First-principles data

Co12Ge4C (space group P4/mmm) was studied in r²SCAN, where its volume magnetization μ0M equals 0.88 T and its spin polarization P at the Fermi energy equals -41 %. Mg₂ZnSi (space group #38) was studied in r²SCAN, where its real part of the dielectric constant at a wavelength of 633 nm equals 13 and its ε2 at 633 nm equals 20. Within r²SCAN, PbScO₂F (space group #99) is found to have a lead electric field gradient (Vzz) of -12.4 ×10²¹ V/m², a Pb quadrupolar asymmetry parameter ηQ of 0.00, a scandium electric field gradient (Vzz) of 5.88 ×10²¹ V/m², a Sc quadrupolar asymmetry parameter ηQ of 0.00, a magnitude of the Sc quadrupole coupling constant of 31.3 MHz and a highest zero-field quadrupole resonance frequency of the Sc nuclei of 6.70 MHz. Within r2SCAN+rVV10, Ag (001) on a Ti-terminated Ti₂AlC (0001) (211 MAX type) substrate is found to have a W_sep of 3.10 J m-2, a W_adh (upper limit 2 × metal surface energy) of 2.59 J m-2, a contact angle of 0 degrees and a metal–substrate distance of 2.30 angstrom. Mg₃Ag₄In₂Ga₂ (space group #164) was studied in r²SCAN, where its electron occupation of the 4s subshell per gallium atom equals 1.5, its Ga 4s-band center vs. EF (occupied states) equals -6.64 eV, its electron occupation of the 4p subshell per gallium atom equals 3.1 and its Ga 4p-band center vs. EF (occupied states) equals -2.92 eV. Within GGA-PBEsol, a neutral H interstitial in GeSi4C2 (space group Cm) (42-atom cell, from the pure elements) is found to have an energy of formation of 0.31 eV. molybdenum sulfide selenide (space group #187) was studied in r2SCAN+rVV10, where its mean on-site force constant Φii of Mo equals 383 N/m, its mean on-site force constant Φii of Se equals 199 N/m and its mean on-site force constant Φii of S equals 197 N/m. Within r2SCAN + SOC, holes in YSc₃(BO₃)₄ (space group #2) is found to have a maximum power factor divided by relaxation time at 300 K of 21 ×10¹⁰ W/(m K² s), a maximum power factor divided by relaxation time at 600 K of 29 ×10¹⁰ W/(m K² s) and a maximum power factor divided by relaxation time at 900 K of 30 ×10¹⁰ W/(m K² s).